With r2SCAN-L, we obtain for orthorhombic Pt<sub>8</sub>Mo<sub>2</sub>VNb (Fmmm) a cell volume (48 atoms) of 739.5 Å³.

With r2SCAN+D4, we obtain for NaCd2Ga (F-43m) a cell volume of 331.2 Å³ and a number of atoms in the cell of 16.

With DFT (PBE), we obtain for Pt3Zn3AlSi (Amm2) a cell volume of 237.6 Å³ and a number of atoms in the cell of 16.

With LAK, we obtain for cubic MoAu<sub>2</sub>O<sub>4</sub> (Fd-3m) a cell volume (56 atoms) of 879.2 Å³.

With PET-MAD-S 1.6 (machine-learned potential), we obtain for monoclinic Ta<sub>6</sub>ZrC<sub>7</sub> (C2/m) a cell volume of 318.1 Å³, a number of formula units Z of 2 and a volume per atom of 11.36 Å³.

Calculations on monoclinic MoTaC (C2/m) with DFT (r2SCAN) yield a cell volume of 157.8 Å³ and a number of formula units Z of 4.

With r2SCAN+SOC, we obtain for monoclinic CdCa<sub>5</sub> (C2/m) a cell volume (Z = 2) of 457.1 Å³ and a volume per atom of 38.09 Å³.

With PET-MAD-S 1.6 (machine-learned potential), we obtain for Sn4C3Ge (Amm2) a cell volume of 302.5 Å³ and a number of atoms in the cell of 16.

With r2SCAN+rVV10, we obtain for orthorhombic NbCu<sub>2</sub>KS<sub>4</sub> (Ama2) a cell volume (32 atoms) of 729.0 Å³.

With r2SCAN0, we obtain for rhombohedral B<sub>4</sub>NP<sub>2</sub>As (R3m) a cell volume (hexagonal axes, Z = 3) of 254.9 Å³.

With DFT (r2SCAN), we obtain for tetragonal Ga<sub>2</sub>MgGeP<sub>4</sub> (I-42m) a cell volume of 338.2 Å³ and a number of atoms in the cell of 16.

Calculations on HfZr3O8 (P1) with WC yield a cell volume of 134.6 Å³ and a number of formula units Z of 1.